DFT results

Within PBEsol+D3, HgCs2Po2 (C2/m) is found to have an orientationally averaged effective hole mass (harmonic average) of 0.485 m0.